{"formula": "O4SiSn", "sg": "#216", "xc": "r²SCAN", "unit cell volume [Å³]": 531.1, "number of formula units Z": 4, "volume per atom [Å³]": 22.13}
{"formula": "BP", "sg": "P63/mmc", "xc": "vdW-DF-C09", "unit cell volume (Z = 2) [Å³]": 63.36}